Computed values

Q: What does r2SCAN meta-GGA give for TaIr<sub>3</sub>In<sub>2</sub> (space group P4/mmm)?
A: The formation energy per atom is -0.4 eV atom⁻¹.

Task: estimate the r2SCAN+rVV10 result for TlAmS<sub>2</sub> (space group R-3m).
Answer: formation energy per atom -1.5 eV atom⁻¹

Task: estimate the rev-vdW-DF2 result for TlCuSe (space group P4/nmm).
Answer: formation energy per atom -0.2 eV atom⁻¹
In experiments on it, the formation enthalpy is -81.37 kJ/mol, or -0.2811 eV/atom (298 K, EMF).

Task: estimate the r2SCAN meta-GGA result for InGa<sub>2</sub>BAs<sub>3</sub>P (space group Cm).
Answer: formation energy per atom -0.2 eV atom⁻¹